First-principles data

Formula, Space group, System, Theory, Defect luminescence FWHM at 300 K [eV], Defect electron-phonon coupling strength (Huang-Rhys S)
Li5TaO5, C2/m, C on O's site, "the study of a defect (r²SCAN, along one configuration coordinate)", 0.70, 18.4